Simulation summary

Formula & Space group & Functional & Remark & net magnetic moment μ [Bohr magnetons per atom] \\
\hline
CaFeF$_5$ & P2$_1$/c, No. 14 & r²SCAN+U & - & 0.00 \\
NiPtS$_2$Br$_2$ & P-3m1, No. 164 & r²SCAN+rVV10 & the magnetic order is undecided & 0.11 \\